DFT results

Compound	Symmetry	Theory	Result
FeSb3O7	P21	r²SCAN	volume of the unit cell (Z = 2) 289.3 Å³
PbCdRbCs	Ama2, no. 40	HSE06	unit cell volume (16 atoms) 747.1 Å³; volume per atom 46.69 Å³
RuSe2	Pa-3	revPBE+D3	cell volume V 206.3 Å³; number of formula units Z 4
SnO$_2$	P3$_2$21, no. 154	SevenNet-0 (machine-learned potential)	unit cell volume (Z = 3) 159.1 Å³
MoTiN$_2$	R$\bar{3}$m, no. 166	PET-OMAD-S (machine-learned potential)	unit cell volume (hexagonal axes, Z = 3) 114.7 Å³
Ti$_2$W$_2$GeSi$_7$	P4mm, no. 99	optB86b-vdW	unit-cell volume (12 atoms) 169.1 Å³
MgAl2Se4	R-3m	r²SCAN+D3(BJ)	unit cell volume (hexagonal axes) 498.7 Å³; number of atoms in the cell 21
Li$_2$CS$_3$	C2/c, no. 15	PBEsol	volume of the unit cell 457.8 Å³; number of atoms in the cell 24